First-principles data

Sn2In3ScHg2S12 (space group No. 12), (010) surface
functional: r2SCAN+rVV10
surface energy γ: 0.76 J m-2